Simulation summary

Compound & Symmetry & Theory & Result \\
\hline
TiTaCu & P4/nmm, #129 & EAM (force field) & unit-cell volume (Z = 2) 96.95 Å³; volume per atom 16.16 Å³ \\
ordered Mg$_{0.25}$Cd$_{0.75}$Te & P3m1, #156 & TM & cell volume V (8 atoms) 272.9 Å³ \\
C15 TaCo$_{2}$ & - & DFT-r2SCAN & volume of the conventional unit cell (24 atoms) 308.3 Å³ \\
KBeScS$_{3}$ & Cmcm, #63 & DFT-r2SCAN & unit cell volume (24 atoms) 511.9 Å³; volume per atom 21.33 Å³ \\
NF$_{3}$·HF & P$\bar{1}$, #2 & r2SCAN+rVV10 & unit cell volume (Z = 2) 144.5 Å³; volume per atom 12.04 Å³ \\
PbNb$_{2}$O$_{6}$ & R3, #146 & DFT-PBEsol & cell volume (hexagonal axes, 81 atoms) 1091 Å³ \\
SbI$_{3}$Cl$_{8}$ & P$\bar{1}$, #2 & r2SCAN+rVV10 & unit cell volume 372.7 Å³; number of atoms in the cell 12 \\
Fe2SeS & P4mm & r2SCAN+rVV10 & cell volume V 78.60 Å³; number of atoms in the cell 4 \\
4H-Ge & - & DFT (LDA) & cell volume V 178.3 Å³; number of atoms in the cell 8; volume per atom 22.29 Å³ \\
SiSn & R3m & DFT-PBE & volume of the unit cell (hexagonal axes) 837.9 Å³; number of formula units Z 15; volume per atom 27.93 Å³ \\
Rb$_{2}$CdZnF$_{6}$ & Fm$\bar{3}$m, #225 & DFT-PBEsol & unit cell volume (40 atoms) 613.9 Å³ \\
CaPt$_{2}$B & P6$_{2}$22, #180 & DFT-r2SCAN & volume of the unit cell (Z = 3) 194.9 Å³ \\